DFT results

crystal, space group, method, result
GaAl₂NAs₂, "P3m1, #156", PET-OMat-S (machine-learned potential), unit cell volume 116.0 Å³; number of formula units Z 1
HgCu₂SiTe₄, "I-42m, #121", HSE06+D3, unit cell volume (Z = 2) 427.4 Å³
AlZr₂Sc, "I4/mmm, #139", TM, conventional cell volume 166.5 Å³; number of formula units Z 2; volume per atom 20.81 Å³
Pt₈Fe₂Ti, "C2/m, #12", r²SCAN, volume of the unit cell (Z = 2) 325.8 Å³